DFT results

Calculations on SrZrTeO6 (P312) with LDA yield an electron effective mass of 0.55 m0.
With r²SCAN, we obtain for Ca3MoO6 (R-3) a slope of E_g(T) at T = 300 K of -0.78 meV/K, a zero-point renormalization of the band gap of -693 meV, a ΔE_g at 300 K relative to the static-lattice gap of -813 meV, a thermal shift of the energy gap on going from 0 to 300 K of -120 meV and an isotropic average of the electronic dielectric tensor of 4.00.
With r2SCAN+rVV10, we obtain for glassy 74.3TiO₂-7.4Ga₂O₃-6.9La₂O₃-11.4HfO₂ (mol%) (remark: a learned potential made the glass; this method failed its lab check; its conductivities tend to be low) a κ_AF(600 K) of 1.20 W/mK.
With r²SCAN, we obtain for trigonal Ti₃O (#163) a ρ of 4.91 g cm⁻³, a decomposition energy (negative if stable) of 6 meV per atom, a cohesive energy per atom of 5.75 eV per atom and a density of states at the Fermi level of 0.53 per eV per atom.
Calculations on tetragonal BaGeP₂ (#122) (at T = 600 K) with r2SCAN+rVV10 yield a phonon frequency at which cumulative κ_lat reaches 50% of the total of 40 cm^-1 and a phonon frequency at which cumulative κ_lat reaches 90% of the total of 124 cm^-1.
With PET-OMat-S (machine-learned potential), we obtain for tetragonal Hf₄ScN₄ (#87) a volume of 13.0 Å3/atom.
Calculations on the (110) surface plane of tetragonal Au₄RhY₅ (#123) (9.9-Å-thick slab) with r²SCAN yield an average distance from each atom to its closest neighbor of 2.923 Å, a film thickness t from the outermost nuclear positions of 7.790 Å and a smallest interatomic separation of 2.729 Å.
Calculations on the (201̄) surface plane of monoclinic C₄H₅LiO₂ (#15) (top layer H (out of H₃CO), then HC, H, C, H₂CO (out of H₃CO) and LiC, from the bulk band edges) with HSE06 yield a surface electron affinity (EA) of 1.89 eV.
With r²SCAN, we obtain for triclinic BiMgO₅As (#2) (at T = 300 K) a κ_L ∥ a (within one 100 nm grain) of 2.7 W/mK, a b-axis lattice thermal conductivity of a single 100 nm grain of 2.9 W/mK and an intragrain lattice thermal conductivity along c for a grain size of 100 nm of 2.9 W/mK.
Calculations on trigonal PuSrTlCl₆ (#163) with r2SCAN+rVV10 shifted to the HSE06 gap yield an ordinary-ray index of refraction at a wavelength of 589 nm of 1.70 and a n (E ∥ c, λ = 589 nm) of 1.67.
Calculations on a neutral Co vacancy in spinel CoFe2O4 (Fd-3m) (Co-rich) with r2SCAN+U yield a change in total magnetization of 1 μ_B.
With r²SCAN, we obtain for a dilute Si dopant in WC-type NbN (remark: it replaces Nb) a solution enthalpy at the solid solubility limit of 4.24 eV.
With HSE06, we obtain for cubic CdNaCs₂F₆ (#225) ((001)-plane biaxial strain: +3.6%, cell clamped out of plane) a lowest zone-center optical phonon frequency (negative if imaginary) of 56.87 cm^-1.
With WC, we obtain for tetragonal Mg₂GeTe₄ (#121) (lattice fixed to that of Mg₂SiTe₄) a Poisson's ratio (Hill) of 0.374, a polycrystalline longitudinal sound velocity of 2.696 km s⁻¹, a transverse wave speed c_T in a polycrystalline solid of 1.209 km s⁻¹ and a Debye temperature from elastic wave velocities of 126.5 K.
With r2SCAN+D3(BJ), we obtain for C7H4NiO2S7 (C2/c) (at 1 GPa) a largest H–ligand distance in the first coordination shell of 1.091 Å and a change in cell volume of -6.063 %.
Calculations on orthorhombic AuPd₂F₁₁ (#72) with r2SCAN+rVV10 yield a hydrostatic pressure coefficient of the energy gap of -16.7 meV/GPa, a calculated ∂E_g/∂(ln V) of 0.25 eV, a calculated a_V (lowest direct gap) of 0.25 eV and a hydrostatic bulk modulus of 14.8 GPa.
Calculations on CaZnGe (P63/mmc) with HSE06 + spin-orbit coupling yield a thermoelectric power of the undoped crystal at 300 K of -33 uV/K, a thermoelectric power of the undoped crystal at 600 K of -33 uV/K and a thermoelectric power of the undoped crystal at 900 K of -29 uV/K.
With r²SCAN, we obtain for monoclinic IrLaCa₃ (#12) a rigidity modulus of 14.1 GPa, an E of 36.2 GPa, a Poisson's ratio σ of 0.28, a ρ of 4.31 g cm⁻³, a hydrostatic bulk modulus of 27.3 GPa and an elastic anisotropy index Aᵁ of 0.45.
With r²SCAN, we obtain for orthorhombic Sn₂RhCa (#63) an unscreened intraband plasma energy of 4.22 eV, a smallest principal value of unscreened ħω_p of 3.64 eV, an energy of the lowest plasmon mode of 14.65 eV, an opaque-surface solar absorptance α_sol of 46 %, a daylight transmittance of a 10 nm film of 33 % and a bandwidth of hyperbolic dispersion of 0.00 eV.
With r²SCAN, we obtain for tetragonal PdRh₂Y₂ (#127) a Rh–Rh nearest-neighbor distance of 2.64 Å, a minimum Y–Rh interatomic distance of 2.73 Å and a minimum Rh–Pd interatomic distance of 2.80 Å.
Calculations on orthorhombic AlVB (#63) with r²SCAN (remark: the magnetic order is undecided) yield a maximum atomic magnetic moment μ_max of 0.20 μ_B, a spontaneous magnetization of 0.09 T, an absolute DOS spin polarization at E_F of 30 % and an energy of the lowest non-ferromagnetic order relative to the ferromagnetic state of 0.0 meV per magnetic atom.
With r2SCAN + spin-orbit coupling, we obtain for holes in ZnIn2SnP4 (I-42m) a highest power factor normalised by the relaxation time at 300 K of 14 ×10¹⁰ W/(m K² s), a highest power factor normalised by the relaxation time at 600 K of 42 ×10¹⁰ W/(m K² s) and a highest power factor normalised by the relaxation time at 900 K of 75 ×10¹⁰ W/(m K² s).
Calculations on a vacancy on the Sr sublattice (VSr) in trigonal Zn₂SrAs₂ (#164) with HSE06 yield a (0/-) acceptor level above the valence band of 0.01 eV, a (0/-) acceptor level below the conduction band of 1.13 eV, a (-/2-) double acceptor level above the valence band of 0.06 eV and a (-/2-) double acceptor level below the conduction band of 1.08 eV.
Calculations on monoclinic ordered Cd₀.₇₅Hg₀.₂₅F₂ (#6) with DD-PBE0 yield a calculated energy gap of 5.79 eV.